Simulation summary

tetragonal AlSbSeCl4 (I-4)
functional: r2SCAN+rVV10
volume of the unit cell (Z = 8): 1545 Å³